Calculated properties

Q: What does r2SCAN meta-GGA give for AuCu3-type PuPb3?
A: The net moment is 0.00 μB/atom.

Task: estimate the r2SCAN meta-GGA result for intermetallic Cr3Pd12Cu (#123).
Answer: shear modulus 54.9 GPa, Young's modulus 149 GPa, Poisson ratio 0.35, density 10.6 g/cm³, hydrostatic bulk modulus 170 GPa and universal anisotropy index 1.1